crystal  symmetry  method  remark  result
LuO(NO3)  Aem2  r2SCAN+rVV10  -  average electron effective mass 3.00 m_0
Mo₀.₇₉Ge₀.₂₁ glass  -  r2SCAN  a learned potential made the glass; some cells are partly ordered  dens. 9.57 g/cm3
magnesium cadmium telluride MgCd₄Te₅  R3m  PET-MAD-S 1.6 (machine-learned potential)  -  single-crystal elastic constant C44 8.68 GPa; Poisson's ratio (Voigt–Reuss–Hill average) 0.378; isotropic aggregate V_P 3.070 km/s; speed of sound (shear waves, polycrystal) 1.359 km/s; Debye temperature from elastic constants 139.7 K
LiGaSe2  Pna21  r2SCAN  signs depend on the cell's orientation  ionic contribution to the Pockels coefficient r33 0.37 pm/V; ionic contribution to the Pockels coefficient r23 -0.09 pm/V; ionic contribution to the Pockels coefficient r51 -0.15 pm/V; ionic contribution to the Pockels coefficient r42 -0.07 pm/V; ionic contribution to the Pockels coefficient r13 -0.17 pm/V
potassium sodium lead oxide KNa₇Pb₂O₇  P2₁/c  r2SCAN  -  hole eff. mass (2° from c) 21 m_0; hole effective mass along b 30 m_0
iron germanide Fe₅Ge  P4/mmm  AM05  -  DOS within ~0.2 eV of E_F 0.824 states/eV per atom; degree of spin polarisation around E_F -44.88 %; maximum spin magnetic moment on a single atom 2.527 μ_B
AlGaAsP  I2₁2₁2₁  r2SCAN  -  formation enthalpy -0.58 eV atom⁻¹
GaZn₂PN₄  Pmn2₁  r2SCAN  -  bulk modulus B_0 198 GPa